Computed values

| Formula | Symmetry | Case | Functional | Remark | Result |
|---|---|---|---|---|---|
| Sc2O2Se | No. 194 | electron transport | r2SCAN+SOC | - | max. power factor/τ (T = 300 K) 7.7 ×10¹⁰ W/(m K² s); max. power factor/τ (T = 600 K) 20 ×10¹⁰ W/(m K² s); max. power factor/τ (T = 900 K) 34 ×10¹⁰ W/(m K² s) |
| Ba4RhSbO8 | No. 65 | - | r2SCAN+SOC | The undoped crystal's own electrons and holes change the coefficient by 10 μV/K or more up to 10¹⁹ per cm³ at 600 K and up to 10²⁰ at 900 K, and the second set's often at heavier doping and lower temperature too. Those values, of which some even have their sign reversed, hang on the gap, and on giving electrons and holes the same relaxation time. r2SCAN usually makes a gap too narrow. HSE06 gives these bands a gap of 1.84 eV | intrinsic Seebeck coefficient at 300 K with DOS scattering -757 uV/K; intrinsic Seebeck coefficient at 600 K with DOS scattering -492 uV/K; intrinsic Seebeck coefficient at 900 K with DOS scattering -364 uV/K |
| yttrium nickel bismuth antimonide Y4Ni4Bi3Sb5 | No. 115 | - | DFT-r2SCAN | - | mean net atomic charge of Y from Bader analysis 1.68 e; mean net atomic charge of Ni from Bader analysis -0.43 e; mean net atomic charge of Bi from Bader analysis -0.51 e; mean net atomic charge of Sb from Bader analysis -0.69 e |
| gallium vanadium oxide GaVO4 | No. 152 | (01-12) face | DFT-r2SCAN | - | surface energy γ 0.70 J/m2 |
| intermetallic Ti3TaRh | No. 12 | - | DFT-r2SCAN | - | optical dielectric constant (real part, 633 nm) -4.7; imaginary part of the dielectric function at 633 nm 25 |
| Zn2Sn2As3P | No. 5 | - | r2SCAN+SOC | The undoped crystal's own electrons and holes change the coefficient by 10 μV/K or more up to 10¹⁸ per cm³ at 600 K and up to 10¹⁹ at 900 K, and the second set's often at heavier doping and lower temperature too. Those values hang on the gap, and on giving electrons and holes the same relaxation time. r2SCAN usually makes a gap too narrow. HSE06 gives these bands a gap of 0.95 eV | thermoelectric power of the undoped crystal at 300 K -666 uV/K; thermoelectric power of the undoped crystal at 600 K -321 uV/K; thermoelectric power of the undoped crystal at 900 K -211 uV/K |
| RbH2PO3Se | No. 8 | - | DFT-HSE06 | - | calculated minimum direct band gap 5.17 eV; calculated band gap with SOC 5.00 eV; calculated spin-orbit-corrected direct band-gap energy 5.05 eV |
| ReTeS | No. 216 | - | r2SCAN shifted to the HSE06 gap | - | α at 589 nm (direct transitions only) 23 per μm; η_max of an ideal 0.5 μm thick solar cell (direct transitions only) 10.9 % |
| Ba3In2Sn7 | R-3m | - | DFT-r2SCAN | - | plasma frequency 3.20 eV; Fermi-surface rms average of v_F 5.29 ×10⁵ m/s; interconnect figure of merit ρλ 28.2 ×10⁻¹⁶ Ω m²; smallest intraband plasma frequency 3.13 eV; maximum plasma frequency 3.32 eV; ρ × λ (best axis) 28.0 ×10⁻¹⁶ Ω m² |
| FeCoRh2 | P4/mmm | - | DFT-r2SCAN | - | ρλ along the worst axis 10.5 ×10⁻¹⁶ Ω m²; degree of spin polarization of the current 35 % |
| SnGe2O6 | C2/c | holes | HSE06+SOC | - | Seebeck coefficient S at T = 600 K and doping concentration 1e+18 cm⁻³ 786 uV/K; Seebeck coefficient S at T = 600 K and doping concentration 1e+19 cm⁻³ 588 uV/K; Seebeck coefficient S at T = 600 K and doping concentration 1e+20 cm⁻³ 391 uV/K; Seebeck coefficient S at T = 600 K and doping concentration 1e+21 cm⁻³ 201 uV/K |
| Na2PSe2S | C2/m | - | r2SCAN+rVV10 | - | formation energy relative to the convex hull 7 meV/atom; cohesive energy E_c 3.27 eV per atom; mass density 3.03 g/cc |
| intermetallic MgCoAl3 | No. 62 | - | DFT-r2SCAN | - | electric field gradient V_zz at Mg 1.07 ×10²¹ V/m²; quadrupole asymmetry parameter for magnesium 0.08; modulus of the magnesium nuclear quadrupole coupling e²Qq/h 5.14 MHz; highest nuclear quadrupole resonance frequency of magnesium 1.54 MHz; electric field gradient V_zz at Co -1.73 ×10²¹ V/m²; quadrupole asymmetry parameter for cobalt 0.93 |
| GdPtP | P-6m2 | - | DFT-r2SCAN | - | magnetic polarization J 1.45 T; spin polarization at the Fermi level 16 % |
| lanthanum gallium oxide La3GaO | No. 221 | (110) face | r2SCAN+rVV10 | - | WF 2.56 eV |
| cubic Ir(111)/cubic HfO2(111) stack | - | - | r2SCAN+rVV10 | - | minimum distance across the interface d_min 2.12 angstrom; dipole potential step across the interface 0.57 eV |
| hafnium-silicon-nitrogen-oxygen glass (18.2 at.% Hf, 18.2 at.% Si, 18.2 at.% N and 45.5 at.% O) | - | electrons trapped by the film itself, mean over sites | DFT-HSE06 | this method failed its lab check in oxides; a learned potential made the glass | Hubbard correlation energy U_eff of the center with charge -1 0.36 eV |
| intermetallic Mg8Ag6Al | No. 148 | - | DFT-r2SCAN | - | reflectance at 450 nm 62 %; reflectance at 550 nm 65 %; reflectance at 633 nm 71 %; reflectance at 650 nm 73 % |
| Mo0.974Si0.026S2 | R3m | random alloy | r2SCAN+rVV10 | The semilocal gap was 0.09 eV narrower at other k-points than at the end members' valleys, so the gap is too wide by about that | formation enthalpy -0.95 eV per atom |
| CuPtTeO6 | No. 15 | - | DFT-HSE06 | - | calculated bandgap 2.54 eV |
| SnGeTe2 | No. 166 | electron transport | HSE06+SOC | - | (S²σ/τ)_max at T = 300 K subject to abs(S) ≥ 100 μV/K 16 ×10¹⁰ W/(m K² s) |
| RuAl2 | I4/mmm | at 300 K | DFT-r2SCAN | - | phonon frequency below which 50% of the heat is carried 132 cm-1; phonon frequency below which 90% of the heat is carried 295 cm-1 |
| amorphous Si57B43 oxynitride with 16% N | - | - | DFT-r2SCAN | a learned potential made the glass | static relative permittivity 4.142 |
| In4Al2As3P3 | No. 156 | - | DFT-PBEsol | - | calculated direct band gap 0.583 eV |
| intermetallic Pt2Bi | No. 12 | - | DFT-r2SCAN | - | per-atom electron population of the occupied Pt(5d) states 9.0; centre of gravity of the occupied Pt 5d states with respect to the Fermi energy -3.17 eV; per-atom electron population of the occupied Bi(6s) states 1.9; centre of gravity of the occupied Bi 6s states with respect to the Fermi energy -11.12 eV; per-atom electron population of the occupied Bi(6p) states 3.0; centre of gravity of the occupied Bi 6p states with respect to the Fermi energy -3.84 eV |
| IrPS | No. 198 | S-site vacancy | DD-RSH-CAM | - | ε(2+/1+) − E_v 0.66 eV; E_c − ε(2+/1+) 1.86 eV; ε(1+/0) − E_v 0.80 eV; E_c − ε(1+/0) 1.72 eV; ε(0/1-) − E_v 2.00 eV; E_c − ε(0/1-) 0.52 eV |
| intermetallic W2Mo | No. 164 | - | DFT-r2SCAN | - | plasma frequency 7.72 eV; Fermi-surface rms average of v_F 9.15 ×10⁵ m/s; interconnect figure of merit ρλ 7.92 ×10⁻¹⁶ Ω m²; smallest intraband plasma frequency 7.68 eV; maximum plasma frequency 7.81 eV; ρ × λ (best axis) 7.78 ×10⁻¹⁶ Ω m² |
| intermetallic Fe2Pt9Zn | No. 123 | - | DFT-r2SCAN | - | electronic DOS at the Fermi energy 0.76 per eV per atom |
| Y4Ru7Ge6 | Im-3m | - | DFT-r2SCAN | - | per-atom electron population of the occupied Y(4d) states 2.1; centre of gravity of the occupied Y 4d states with respect to the Fermi energy -2.62 eV; per-atom electron population of the occupied Ru(4d) states 7.4; centre of gravity of the occupied Ru 4d states with respect to the Fermi energy -1.96 eV; per-atom electron population of the occupied Ge(4s) states 1.3; centre of gravity of the occupied Ge 4s states with respect to the Fermi energy -8.83 eV |
| RbPbMgCl6 | P-31c | - | r2SCAN+rVV10 | - | magnetic moment per atom 0.00 μ_B/atom |
| P63/mmc Mo2GaC(10-10) on I-42d ZnSnAs2(101) | - | - | r2SCAN+rVV10 | this method failed a lab check: work of separation | ideal work of separation (W_sep) 1.25 J/m2 |
| CaGe/Ge(111) metal-semiconductor junction | - | - | r2SCAN with HSE06 band edges | - | Schottky barrier Φ_n 0.621 eV; Schottky barrier Φ_p 0.0316 eV |